Simulation summary

Crystal & Space group & Theory & Result \\
\hline
EuAl2Se2S2 & Cccm & r2SCAN+rVV10 & S 3p electron count per atom (filled states) 4.7; centroid of the occupied S 3p PDOS (E$_{VBM}$ = 0) -4.52 eV \\
AgPdSe$_{4}$ & P2/m, #10 & DFT-r2SCAN & Ag 4d electron count per atom (filled states) 9.6; mean energy of the filled silver 4d states measured from the Fermi level -4.85 eV; Pd 4d electron count per atom (filled states) 8.8; mean energy of the filled palladium 4d states measured from the Fermi level -3.93 eV; Se 4p electron count per atom (filled states) 4.3; mean energy of the filled selenium 4p states measured from the Fermi level -3.52 eV \\
ZrZn & Pm$\bar{3}$m, #221 & DFT-r2SCAN & Zr 4d electron count per atom (filled states) 3.5; mean energy of the filled zirconium 4d states measured from the Fermi level -1.73 eV; Zn 3d electron count per atom (filled states) 9.9; mean energy of the filled zinc 3d states measured from the Fermi level -7.30 eV \\
La$_{6}$Ir$_{2}$Se$_{3}$S & C2/m, #12 & r2SCAN+rVV10 & Se 4p electron count per atom (filled states) 4.5; mean energy of the filled selenium 4p states measured from the Fermi level -3.89 eV; S 3p electron count per atom (filled states) 4.6; mean energy of the filled sulfur 3p states measured from the Fermi level -4.45 eV \\
BaInGe$_{2}$Se$_{6}$ & C2/c, #15 & r2SCAN+rVV10 & Ba 5p electron count per atom (filled states) 6.0; mean energy of the filled barium 5p states measured from the Fermi level -13.57 eV; In 5s electron count per atom (filled states) 1.1; mean energy of the filled indium 5s states measured from the Fermi level -6.66 eV; In 5p electron count per atom (filled states) 1.6; Ge 4s electron count per atom (filled states) 1.4 \\
Sr3Ca4Sn4 & Immm & DFT-r2SCAN & Sn 5s electron count per atom (filled states) 1.7; centroid of the occupied Sn 5s PDOS (E$_{VBM}$ = 0) -6.82 eV; Sn 5p electron count per atom (filled states) 4.3; centroid of the occupied Sn 5p PDOS (E$_{VBM}$ = 0) -1.37 eV \\
Rb$_{4}$U$_{5}$O$_{16}$Cl$_{2}$ & P2$_{1}$/c, #14 & DFT-r2SCAN & Rb 4p electron count per atom (filled states) 6.0; centroid of the occupied Rb 4p PDOS (E$_{VBM}$ = 0) -9.14 eV; U 6d electron count per atom (filled states) 1.7; centroid of the occupied U 6d PDOS (E$_{VBM}$ = 0) -3.45 eV; U 5f electron count per atom (filled states) 2.5; centroid of the occupied U 5f PDOS (E$_{VBM}$ = 0) -2.07 eV \\
NiPd$_{3}$Zn$_{4}$ & I4/mmm, #139 & DFT-r2SCAN & Ni 3d electron count per atom (filled states) 9.1; mean energy of the filled nickel 3d states measured from the Fermi level -1.62 eV; Pd 4d electron count per atom (filled states) 9.6; mean energy of the filled palladium 4d states measured from the Fermi level -3.48 eV; Zn 3d electron count per atom (filled states) 10; mean energy of the filled zinc 3d states measured from the Fermi level -7.51 eV \\